Simulation summary

According to r2SCAN, Ce3NbO4S3 (Pbam, orthorhombic) has an effective mass of electrons along the crystallographic c axis of 1.2 m_0, an electron effective mass me* along the a direction of 2.3 m_0 and an electron mass parallel to the b-axis of 6.8 m_0.
At the r2SCAN+rVV10 level, Cs2TiBr4Cl2 (C2/m, monoclinic) shows an electron mass parallel to the b-axis of 2.0 m_0, an electron mass 9° off the c-axis of 9.9 m_0 and a me* (9° from a*) of 14 m_0.
At the r2SCAN level, kotoite-type Cd3(BO3)2 shows an electron mass parallel to the b-axis of 0.37 m_0, an electron effective mass me* along the a direction of 0.38 m_0 and an effective mass of electrons along the crystallographic c axis of 0.40 m_0.
According to r2SCAN, Nd3UO6Cl3 (P63/m, hexagonal) has an electron effective mass in the ab plane of 5.6 m_0 and an effective mass of electrons along the crystallographic c axis of 6.2 m_0.
At the r2SCAN+rVV10 level, C14H34B18CoOS4 (P1, triclinic) shows an electron effective mass me* along the a direction of 1.8 m_0.
At the r2SCAN level, Sr2PN3 (Cmce, orthorhombic) shows an electron mass parallel to the b-axis of 0.39 m_0, an effective mass of electrons along the crystallographic c axis of 0.55 m_0 and an electron effective mass me* along the a direction of 0.98 m_0.
At the r2SCAN level, CsTcF6 (R-3m) shows an electron effective mass in the ab plane of 12 m_0 and an effective mass of electrons along the crystallographic c axis of 14 m_0.
At the r2SCAN+U+rVV10 level, RbSrTiBr6 (Cc, monoclinic) shows an electron effective mass me* along the a direction of 4.9 m_0 and an electron mass parallel to the b-axis of 29 m_0.
At the r2SCAN+rVV10 level, Rb(NH3)2Br (C2/c, monoclinic) shows an effective mass mn* for electrons 12° away from the a axis of 0.40 m_0, an electron mass parallel to the b-axis of 0.41 m_0 and an effective mass of electrons at an angle of 12° to the normal of the ab plane of 0.43 m_0.
According to r2SCAN, CsNH2 (P1) has an electron effective mass at 9° from [110] of 0.46 m_0 and an electron effective mass perpendicular to that direction of 0.41 m_0.
At the r2SCAN+rVV10 level, C10H11ClCuN4O (P-1, triclinic) shows a me* along [01−1] of 14 m_0.
According to r2SCAN+rVV10, C19H16ClNO2 (P-1, triclinic) has an electron effective mass at 11° from [1−10] of 7.5 m_0 and an electron mass 18° off the c-axis of 12 m_0.
At the r2SCAN+rVV10 level, BaMg2Cl6 (P-31m, trigonal) shows an electron effective mass in the ab plane of 0.46 m_0 and an effective mass of electrons along the crystallographic c axis of 0.44 m_0.
According to r2SCAN+rVV10, RbRuCl6 (R-3m) has an electron effective mass in the ab plane of 21 m_0 and an effective mass of electrons along the crystallographic c axis of 27 m_0.
According to r2SCAN+rVV10, C21H24O8S2 (P1, triclinic) has an electron effective mass me* along the a direction of 1.7 m_0 and an effective mass of electrons (7° from the normal to the a–c plane) of 32 m_0.
At the r2SCAN+U+rVV10 level, CoW2Cl10 (Cc) shows a me* (27° from a*) of 1.4 m_0 and an electron effective mass at 2° from [10−1] of 3.5 m_0.
At the r2SCAN+rVV10 level, Rb3KW2S8 (P-3m1) shows an electron effective mass in the ab plane of 1.6 m_0 and an effective mass of electrons along the crystallographic c axis of 4.7 m_0.
At the r2SCAN+U level, SrV2F6 (P-31m, trigonal) shows an electron effective mass in the ab plane of 0.56 m_0 and an effective mass of electrons along the crystallographic c axis of 0.57 m_0.
According to r2SCAN, RbAl(SO4)2 (C2/m) has an electron effective mass at 21° from [10−1] of 0.55 m_0 and an electron effective mass perpendicular to that direction of 0.54 m_0.
According to r2SCAN, LaGd3V4O16 (C222) has an electron effective mass me* along the a direction of 1.1 m_0, an electron mass parallel to the b-axis of 1.4 m_0 and an effective mass of electrons along the crystallographic c axis of 1.4 m_0.
According to r2SCAN, BaSrH4 (P4/mmm) has an electron effective mass in the ab plane of 0.46 m_0 and an effective mass of electrons along the crystallographic c axis of 0.92 m_0.
According to r2SCAN, Ga2SeS2 (Cc, monoclinic) has an effective mass of electrons at an angle of 7° to the normal of the ab plane of 0.21 m_0, an electron mass parallel to the b-axis of 0.29 m_0 and an effective mass mn* for electrons 7° away from the a axis of 0.33 m_0.
According to r2SCAN+U, Rb2KMn2F7 (I4/mmm, tetragonal) has an electron effective mass in the ab plane of 0.50 m_0 and an effective mass of electrons along the crystallographic c axis of 0.55 m_0.
According to r2SCAN+rVV10, CsRb2Cl3 (Immm, orthorhombic) has an electron effective mass me* along the a direction of 0.43 m_0, an electron mass parallel to the b-axis of 0.43 m_0 and an effective mass of electrons along the crystallographic c axis of 0.44 m_0.